Calculated properties

r2SCAN meta-GGA run on BaLa₂PtO₅ (space group P4/mbm), 300 K finished: median phonon MFP for thermal transport = 7.8 nm, median group velocity of heat-carrying phonons = 2.2 km s⁻¹, τ_median of heat-conducting phonons = 4.5 ps
r2SCAN meta-GGA run on Zn2Al2S5 (space group P21), at 600 K finished: median phonon MFP for thermal transport = 92 nm, median group velocity of heat-carrying phonons = 2.8 km s⁻¹, τ_median of heat-conducting phonons = 26 ps
r²SCAN+rVV10 run on Ag₂Al₂Te₃Se (space group C2), 300 K finished: median phonon MFP for thermal transport = 28 nm, median group velocity of heat-carrying phonons = 1.6 km s⁻¹, τ_median of heat-conducting phonons = 19 ps
r²SCAN+rVV10 run on Bi₂TeS₂ (space group R3m), 300 K finished: median phonon MFP for thermal transport = 41 nm, median group velocity of heat-carrying phonons = 1.4 km s⁻¹, τ_median of heat-conducting phonons = 23 ps
r2SCAN meta-GGA run on BaCaMg₂Si₂ (space group P-3m1), 300 K finished: median phonon MFP for thermal transport = 13 nm, median group velocity of heat-carrying phonons = 2.7 km s⁻¹, τ_median of heat-conducting phonons = 5.7 ps
r2SCAN meta-GGA run on Y₃O₄Br (space group Cmcm), 600 K finished: median phonon MFP for thermal transport = 5.0 nm, median group velocity of heat-carrying phonons = 2.5 km s⁻¹, τ_median of heat-conducting phonons = 2.3 ps
r²SCAN+rVV10 run on BaMgBiF (space group P4/nmm), 300 K finished: median phonon MFP for thermal transport = 23 nm, median group velocity of heat-carrying phonons = 1.7 km s⁻¹, τ_median of heat-conducting phonons = 14 ps
r2SCAN meta-GGA run on SnIrS (space group P2₁/c), 300 K finished: median phonon MFP for thermal transport = 89 nm, median group velocity of heat-carrying phonons = 2.3 km s⁻¹, τ_median of heat-conducting phonons = 35 ps